Calculated properties

r2SCAN with HSE06 band edges run on Sr3BN3 [P4/mmm], N vacancy defect (Vac_N), site 1c at 0.5 0.5 0 (remark: further charges may be stable) finished: transition level ε(2+/+) measured from the VBM = 0.91 eV, transition level ε(2+/+) measured down from the CBM = 0.41 eV, transition level ε(+/0) measured down from the CBM = 0.01 eV
r2SCAN meta-GGA run on Ag3Zn4Al2 [C2/m] finished: bare Drude plasma energy = 7.97 eV, lowest principal unscreened plasma frequency = 6.52 eV, energy of the lowest plasmon mode = 11.62 eV, negative of the ratio of the real to the imaginary part of the permittivity at 633 nm = 1.2, percentage of solar radiation absorbed by an opaque slab = 19 %, visible light transmission (VLT) through a 10 nm film = 21 %
r2SCAN+SOC run on Sc2Te3 [R-3], holes (remark: The undoped crystal's own electrons and holes change the coefficient by 10 μV/K or more up to 10¹⁸ per cm³ at 300 K, up to 10¹⁹ at 600 K and up to 10²⁰ at 900 K, and the second set's often at heavier doping and lower temperature too. Those values hang on the gap, and on giving electrons and holes the same relaxation time. r2SCAN usually makes a gap too narrow. HSE06 gives these bands a gap of 0.56 eV) finished: thermoelectric power at 900 K and a carrier density of 1e+18 cm⁻³ = 102 μV K⁻¹, thermoelectric power at 900 K and a carrier density of 1e+19 cm⁻³ = 114 μV K⁻¹, thermoelectric power at 900 K and a carrier density of 1e+20 cm⁻³ = 128 μV K⁻¹
r2SCAN+D3(BJ)-ATM run on NbMo2ReS8 [Pmm2] finished: density of states within about 0.4 eV of the Fermi energy = 0.364 states/eV per atom
r2SCAN+rVV10 run on C18H18AuN6NaO2S6 [P-1] finished: hole effective mass at 2° from [011] = 0.55 m_e, hole effective mass at 11° from [11−1] = 19 m_e, hole effective mass at 25° from [101] = 21 m_e
r2SCAN meta-GGA run on LuYO2(O2) [Cm], at 300 K finished: median mean free path of heat-carrying phonons = 56 nm, median vg (heat carriers) = 3.1 km/s, thermal-conductivity-weighted median phonon lifetime = 17 ps
r2SCAN+U run on AlMo2(BO3)3 [C2/c] finished: modulus of elasticity in shear = 96 GPa, E = 248 GPa
GLLB-SC run on Ge5HfN8 [R-3m] finished: electron effective mass = 0.18 m_e
r2SCAN+U run on MnSc2SnO6 [R3] finished: √⟨u_c²⟩ of Mn at 298 K = 0.085 angstrom, u_rms of Mn perpendicular to c at 298 K = 0.074 angstrom, √⟨u_c²⟩ of Sc at 298 K = 0.068 angstrom, u_rms of Sc perpendicular to c at 298 K = 0.065 angstrom, √⟨u_c²⟩ of Sn at 298 K = 0.062 angstrom, u_rms of Sn perpendicular to c at 298 K = 0.058 angstrom
r2SCAN meta-GGA run on Y2Au6Al3 [R-3c] finished: σ_abs/V for a small spherical nanoparticle in water at λ = 400–700 nm = 19 μm²/μm³, σ_abs/V for a small spherical nanoparticle in water at λ = 700–1350 nm = 5.1 μm²/μm³
r2SCAN meta-GGA run on NpC [R-3m] finished: worst-axis resistivity scaling figure of merit ρ0 × λ = 16.2 ×10⁻¹⁶ Ω m², transport spin polarization Pt = 1 %
r2SCAN meta-GGA run on Sr2Zn7In [P-4m2] finished: Vzz at the Sr nucleus = 1.87 ×10²¹ V/m², EFG asymmetry (Sr) = 0.25, magnitude of the Sr quadrupole coupling constant = 13.8 MHz, max. NQR freq. (Sr) = 2.28 MHz, Vzz at the In nucleus = -6.59 ×10²¹ V/m², EFG asymmetry (In) = 0.00
r2SCAN meta-GGA run on Ca2Y2Sc2ZrTiO12 [Pc] (remark: without LO-TO splitting) finished: highest Γ-point phonon frequency = 742 cm-1
PET-OMat-S (machine-learned potential) run on InAl5N3As3 [Cm], As-site Ge (Ge_As) (site 2 of 3), 1 in 9 finished: substitution energy = 1.22 eV
HSE06 with spin-orbit coupling where it matters, over all directions run on NaLi2YP2 [P-3m1] finished: electron effective mass = 0.48 m_e
r2SCAN meta-GGA run on SrAgScSe3 [P21/m] finished: mean atomic volume = 24.5 A^3/atom
r2SCAN+U shifted to the HSE06 gap run on MnBPO4(OH)2 [P3121] finished: long-wavelength refractive index = 1.61, high-frequency dielectric constant = 2.60, real refractive index (589 nm) = 1.63, optical anisotropy Δn in the long-wavelength limit = 0.017, birefringence Δn at 589 nm = 0.017, constringence = 78
r2SCAN meta-GGA run on CsCl-type PdIn, neutral Pd vacancy defect (Vac_Pd), Pd-rich finished: ΔEf without atomic relaxation = 0.93 eV, ΔM_net = 0.0 μB
Stillinger-Weber (force field) run on Hg3Zn4Te7 [R3m], R3m order with 14% unlike pairs finished: total energy minus that of the R3m configuration in which 43% of pairs are unlike = -0.069 meV per atom
HSE06 hybrid DFT run on Ta5Si [Cmmm] finished: density of states within about 0.2 eV of the Fermi energy = 0.456 states/eV per atom
r2SCAN meta-GGA run on amorphous Ta62Ti38 oxide (remark: a learned potential made the glass) finished: εs = 22.2
r2SCAN meta-GGA run on LiYB4 [Cmmm] finished: magnetic moment = 0.00 μB/atom
r2SCAN+D3(BJ) run on GaSe2 [P-1], sheet, 1 layer finished: energy of cleavage = 0.29 J m⁻²
r2SCAN meta-GGA run on hexagonal Ga2S3 [P61] (remark: signs depend on the cell's orientation) finished: piezoelectric stress coefficient e14 = 0.05 C/m², piezoelectric stress coefficient e15 = 0.09 C/m², piezoelectric stress coefficient e31 = -0.14 C/m², piezoelectric stress coefficient e33 = 0.07 C/m²
r2SCAN meta-GGA run on ordered In0.8Ga0.2N [Imm2], neutral N vacancy defect (Vac_N) (next to 4 In), 30-atom cell finished: average outward breathing displacement of the defect's nearest neighbours = -0.071 angstrom, maximum host-atom displacement = 0.099 angstrom
HSE06 hybrid DFT run on CsBe2AcF8 [R-3] finished: theoretical minimum direct energy gap = 8.62 eV, theoretical energy gap including spin-orbit interaction = 8.54 eV, theoretical minimum vertical band gap in the presence of SOC = 8.54 eV
r2SCAN meta-GGA run on ScHfCu4 [P4/mmm] finished: Im ε_inter at ħω = 0.5 eV = 20, Im ε_inter at ħω = 0.75 eV = 18, Im ε_inter at ħω = 1 eV = 23, Im ε_inter at ħω = 1.25 eV = 19, Im ε_inter at ħω = 1.5 eV = 18, Im ε_inter at ħω = 2 eV = 21
r2SCAN meta-GGA run on Hf2CoRh [Fm-3m] finished: magnitude of the spin contribution to the cobalt magnetic moment in the presence of SOC = 1.57 μB, magnitude of the spin contribution to the rhodium magnetic moment in the presence of SOC = 0.24 μB
r2SCAN+rVV10 with HSE06 band edges run on Cu2MoS4 [P-42m], H in an interstitial position (H_i) finished: zero-phonon line for hole capture in charge state 0 = 1.00 eV, lattice relaxation energy for hole capture by the 0 charge state = 0.17 eV, avg. phonon energy (h⁺ capture at q = 0) = 46 meV, PL peak position for radiative hole capture by the 0 charge state = 0.83 eV, photoluminescence linewidth at room temperature for recombination of a valence-band hole with the defect in charge state 0 = 0.24 eV
r2SCAN meta-GGA run on Ag2Al2SnS6 [C2/m] finished: electron effective mass = 0.54 m_e
r2SCAN meta-GGA run on double perovskite Sr2GdRuO6, at 600 K finished: lattice thermal conductivity (kL) = 1.7 W/(m·K), isotopically pure κph = 1.7 W/(m·K), lattice thermal conductivity at a grain size of 100 nm = 1.5 W/(m·K), lattice contribution to the thermal diffusivity = 0.61 mm²/s, isochoric heat capacity Cv = 2.81 MJ/(m³ K), anharmonic phonon linewidth as a percentage of phonon frequency (weighted by heat capacity) = 6.7
r2SCAN+rVV10 run on PtSi (011)/YCuO2 (10-10) junction (remark: this method failed a lab check: work of separation) finished: work of interfacial separation = 1.70 J m⁻²